First-principles data

compound & symmetry & case & theory & result \\
\hline
PdVB5P6O26 & P2 & temperature: 300 & r²SCAN & max. principal κ_L (300 K, BTE, r2SCAN) 16.12 W/m-K; κ_L (avg., isotopically pure, 300 K, r2SCAN-BTE) 11.63 W/m-K; four-phonon contribution to the total scattering rate of heat-carrying phonons at 300 K (BTE, r2SCAN) 15.0 %; phonon mean free path at 50% cumulative lattice thermal conductivity at 300 K (BTE, r2SCAN) 24.2 nm; lattice thermal conductivity κ_a at 300 K from r2SCAN BTE calculations 16.01 W/m-K; lattice thermal conductivity along the b axis at 300 K (BTE, r2SCAN) 4.01 W/m-K \\
wurtzite MgSe & P63mc & - & r²SCAN & max. principal κ_L (300 K, BTE, r2SCAN) 27.50 W/m-K \\
ordered CuGa0.5Al0.5O2 & R-3m & temperature: 300 & r²SCAN & max. principal κ_L (300 K, BTE, r2SCAN) 63.66 W/m-K; κ_L (avg., isotopically pure, 300 K, r2SCAN-BTE) 39.98 W/m-K; four-phonon contribution to the total scattering rate of heat-carrying phonons at 300 K (BTE, r2SCAN) 10.9 %; phonon mean free path at 50% cumulative lattice thermal conductivity at 300 K (BTE, r2SCAN) 149.8 nm; lattice thermal conductivity κ_a at 300 K from r2SCAN BTE calculations 27.08 W/m-K; lattice thermal conductivity along the b axis at 300 K (BTE, r2SCAN) 27.08 W/m-K \\
calcite-type AlBO3 & R-3c & temperature: 300 & r²SCAN & max. principal κ_L (300 K, BTE, r2SCAN) 45.20 W/m-K; κ_L (avg., isotopically pure, 300 K, r2SCAN-BTE) 44.96 W/m-K; four-phonon contribution to the total scattering rate of heat-carrying phonons at 300 K (BTE, r2SCAN) 3.3 %; phonon mean free path at 50% cumulative lattice thermal conductivity at 300 K (BTE, r2SCAN) 36.6 nm; lattice thermal conductivity κ_a at 300 K from r2SCAN BTE calculations 45.20 W/m-K; lattice thermal conductivity along the b axis at 300 K (BTE, r2SCAN) 45.20 W/m-K \\
BiAl2S4 & P4/nnc & - & r²SCAN+rVV10 & max. principal κ_L (300 K, BTE, r2SCAN) 8.82 W/m-K \\
Ge2Te3 & C2/m & temperature: 300, grain: 20 & r²SCAN+rVV10 & max. principal κ_L (300 K, BTE, r2SCAN) 0.68 W/m-K; κ_L (avg., isotopically pure, 300 K, r2SCAN-BTE) 0.57 W/m-K; four-phonon contribution to the total scattering rate of heat-carrying phonons at 300 K (BTE, r2SCAN) 22.5 %; phonon mean free path at 50% cumulative lattice thermal conductivity at 300 K (BTE, r2SCAN) 3.8 nm; lattice thermal conductivity κ_a at 300 K from r2SCAN BTE calculations 0.64 W/m-K; lattice thermal conductivity along the b axis at 300 K (BTE, r2SCAN) 0.68 W/m-K \\
Hf3SnO8 & P2 & - & r²SCAN & max. principal κ_L (300 K, BTE, r2SCAN) 13.13 W/m-K \\
Tb4Ga2O9 & P21/c & - & r²SCAN & max. principal κ_L (300 K, BTE, r2SCAN) 2.70 W/m-K \\
CuHg2AlTe4 & I-4 & temperature: 300 & r²SCAN+rVV10 & max. principal κ_L (300 K, BTE, r2SCAN) 1.20 W/m-K; κ_L (avg., isotopically pure, 300 K, r2SCAN-BTE) 1.14 W/m-K; four-phonon contribution to the total scattering rate of heat-carrying phonons at 300 K (BTE, r2SCAN) 30.5 %; phonon mean free path at 50% cumulative lattice thermal conductivity at 300 K (BTE, r2SCAN) 79.0 nm; lattice thermal conductivity κ_a at 300 K from r2SCAN BTE calculations 1.10 W/m-K; lattice thermal conductivity along the b axis at 300 K (BTE, r2SCAN) 1.10 W/m-K \\
CoBO3 & C2/c & - & r²SCAN & max. principal κ_L (300 K, BTE, r2SCAN) 87.72 W/m-K \\
ScInTe3 & R3m & temperature: 300 & r²SCAN+rVV10 & max. principal κ_L (300 K, BTE, r2SCAN) 5.57 W/m-K; κ_L (avg., isotopically pure, 300 K, r2SCAN-BTE) 4.21 W/m-K; four-phonon contribution to the total scattering rate of heat-carrying phonons at 300 K (BTE, r2SCAN) 11.5 %; phonon mean free path at 50% cumulative lattice thermal conductivity at 300 K (BTE, r2SCAN) 39.1 nm; lattice thermal conductivity κ_a at 300 K from r2SCAN BTE calculations 5.57 W/m-K; lattice thermal conductivity along the b axis at 300 K (BTE, r2SCAN) 5.57 W/m-K \\
orthorhombic perovskite BaCeO3 & Pnma & - & r²SCAN & max. principal κ_L (300 K, BTE, r2SCAN) 1.96 W/m-K \\
AgCuZnSnTe4 & I-4 & temperature: 300 & r²SCAN+rVV10 & max. principal κ_L (300 K, BTE, r2SCAN) 3.57 W/m-K; κ_L (avg., isotopically pure, 300 K, r2SCAN-BTE) 3.45 W/m-K; r2SCAN+rVV10 four-phonon scattering fraction for heat-carrying modes at 300 K 20.9 %; phonon mean free path at 50% cumulative lattice thermal conductivity at 300 K (BTE, r2SCAN) 126.6 nm; lattice thermal conductivity κ_a at 300 K from r2SCAN BTE calculations 3.57 W/m-K; lattice thermal conductivity along the b axis at 300 K (BTE, r2SCAN) 3.57 W/m-K \\
AgAl2SbTe2 & I-4m2 & temperature: 300 & r²SCAN+rVV10 & max. principal κ_L (300 K, BTE, r2SCAN) 3.78 W/m-K; κ_L (avg., isotopically pure, 300 K, r2SCAN-BTE) 2.99 W/m-K; four-phonon contribution to the total scattering rate of heat-carrying phonons at 300 K (BTE, r2SCAN) 27.3 %; phonon mean free path at 50% cumulative lattice thermal conductivity at 300 K (BTE, r2SCAN) 25.5 nm; lattice thermal conductivity κ_a at 300 K from r2SCAN BTE calculations 3.78 W/m-K; lattice thermal conductivity along the b axis at 300 K (BTE, r2SCAN) 3.78 W/m-K \\
orthorhombic CaZrO3 & Pnma & - & r²SCAN & max. principal κ_L (300 K, BTE, r2SCAN) 4.65 W/m-K \\
PdPtS2 & P42/m & temperature: 300 & r²SCAN & max. principal κ_L (300 K, BTE, r2SCAN) 23.12 W/m-K; κ_L (avg., isotopically pure, 300 K, r2SCAN-BTE) 24.78 W/m-K; four-phonon contribution to the total scattering rate of heat-carrying phonons at 300 K (BTE, r2SCAN) 13.0 %; phonon mean free path at 50% cumulative lattice thermal conductivity at 300 K (BTE, r2SCAN) 163.3 nm; lattice thermal conductivity κ_a at 300 K from r2SCAN BTE calculations 22.46 W/m-K; lattice thermal conductivity along the b axis at 300 K (BTE, r2SCAN) 22.46 W/m-K \\